Simulation summary

We ran MACE-MPA-0+D3(BJ) (machine-learned potential) on a neutral vacancy on the I sublattice in GaSI (#31) (relative to the pure elements, supercell of 36 atoms) and found that its defect formation enthalpy ΔHf is 1.59 eV.

We ran r²SCAN on the (210) surface of V2P (Pnma) and found that its electron work function is 4.44 eV.

We ran r²SCAN on La2Ir4InSn3 (#115) (remark: metallic, and in good metals electrons carry most of the heat) and found that its B/G is 4.48, its speed of sound (longitudinal) is 3.89 km/s, its vt is 1.61 km/s, its average sound velocity is 1.83 km/s, its θ_Debye is 194 K and its κph,min is 0.51 W/m·K.

We ran r²SCAN on Pd7AlGe2 (#139) and found that its free-carrier plasma energy without interband screening is 4.62 eV, its lowest of the three principal unscreened plasma energies is 4.28 eV, its −ε′/ε″ (633 nm) is 0.43, its solar-weighted absorptance of an optically thick sample is 36 %, its luminous transmittance T_lum for a 10 nm thin film is 26 % and its width of the hyperbolic frequency range is 0.00 eV.

We ran HSE06 on Sc2RhPd (#123) and found that its theoretical band-gap energy is 0.00 eV.

We ran DD-RSH-CAM on a Li substitutional on Sr in strontium metavanadate (SrV2O6) (#12) (remark: further charges may be stable; The perfect crystal gains by a distortion that a defect or a carrier set off in another calculation, so it is probably unstable at 0 K, and these numbers are for the undistorted form) and found that its (-/2+) charge transition level above the VBM is 2.32 eV and its (-/2+) charge transition level below the CBM is 2.98 eV.

When a (10-11)-oriented surface of Ho3N2 (#164) is calculated with r²SCAN, the specific surface energy is 1.35 J/m^2.

We ran PET-OMat-S (machine-learned potential) on FeAuNi (#107) and found that its mean atomic volume is 13.6 Å³/atom.

We ran r2SCAN+rVV10 with HSE06 band edges on CsPbCl3(110) covered by In(101), lattice match 3 (remark: this method failed a lab check: a barrier's change between two metals on one substrate) and found that its p-type Schottky barrier height is 1.41 eV.

We ran LDA on antimony selenoiodide (SbSeI) (#62) (remark: the highest polar mode's) and found that its zone-center TO phonon frequency is 206 cm-1.

When a vacancy on the O sublattice in SrAu2O4 (#88) (reservoirs: phases into which the host would decompose) is calculated with r2SCAN with HSE06 band edges, the E_form at the VBM (q = 0) is 1.34 eV, the E_form at the VBM (q = -1) is 3.81 eV and the E_form at the VBM (q = -2) is 6.93 eV.

We ran r²SCAN on Sc2CoZnC (#123) and found that its density of states at the Fermi energy is 0.47 per eV per atom.